DFT results

GGA-PBEsol gives monoclinic HgCd₃SeS₂Te in Cm a speed of sound (shear waves, polycrystal) of 1.560 km/s and a ΘD (elastic) of 172.7 K. PET-OMAD-S (machine-learned potential) predicts that trigonal Sc-Ag-Ir compound Sc₃Ag₂Ir in P3̄m1 has a speed of sound (shear waves, polycrystal) of 2.259 km/s and a ΘD (elastic) of 287.8 K. GGA-PBEsol predicts that Ca4Mn4P4CN3 in I4mm has a speed of sound (shear waves, polycrystal) of 4.056 km/s and a ΘD (elastic) of 562.7 K. GGA-PBEsol gives tetragonal Cu-Ni-Co compound CuNi₂Co₃ in P4/mmm a speed of sound (shear waves, polycrystal) of 3.347 km/s and a ΘD (elastic) of 506.9 K. r2SCAN meta-GGA predicts that orthorhombic tin silicide (SnSi₇) in Amm2 has a speed of sound (shear waves, polycrystal) of 4.464 km/s and a ΘD (elastic) of 526.8 K. GGA-PBEsol gives Mg2PbSnSe4 in Pmm2 a speed of sound (shear waves, polycrystal) of 2.246 km/s and a ΘD (elastic) of 257.8 K. GGA-PBEsol predicts that triclinic Mg₄SbAs₇ in P1 has a speed of sound (shear waves, polycrystal) of 2.030 km/s and a ΘD (elastic) of 224.4 K. PET-MAD-S 1.6 (machine-learned potential) gives monoclinic PbCa₂SrTeSe₃ in Pm a speed of sound (shear waves, polycrystal) of 2.341 km/s and a ΘD (elastic) of 249.6 K. PET-MAD-S 1.6 (machine-learned potential) predicts that orthorhombic Zn₃CdTeS₃ in Amm2 has a speed of sound (shear waves, polycrystal) of 2.244 km/s and a ΘD (elastic) of 262.6 K. GGA-PBEsol gives Ge4C in C2/m a speed of sound (shear waves, polycrystal) of 3.418 km/s and a ΘD (elastic) of 429.9 K. GGA-PBEsol predicts that monoclinic Sr-Cu-Ag-Zn compound Sr₂CuAgZn in Cm has a speed of sound (shear waves, polycrystal) of 1.683 km/s and a ΘD (elastic) of 193.0 K. GGA-PBEsol gives triclinic InZnAgSeS₂ in P1 (remark: doubtful: it relaxed to a cell whose proportions differ from the given one's by over 8%) a speed of sound (shear waves, polycrystal) of 1.969 km/s and a ΘD (elastic) of 231.3 K. GGA-PBEsol gives monoclinic BiY₂SbS₆ in Pm a speed of sound (shear waves, polycrystal) of 2.437 km/s and a ΘD (elastic) of 285.5 K. EAM (force field) gives ZrTiNi6 in Cmmm a speed of sound (shear waves, polycrystal) of 2.402 km/s and a ΘD (elastic) of 346.8 K.